Simulation summary

Formula	Space group	Method	Minimal coincident interface area with diamond(001) within 2% mismatch [Å²]	Epitaxial strain on diamond(001) (best simple lattice match) [%]
hexagonal ScTaN2	P6_3/mmc, hexagonal	r2SCAN	114	17.7